DFT results

Na2Fe3O6 (C2/m) by r²SCAN+U+rVV10 => atomic volume 11.3 Å^3/atom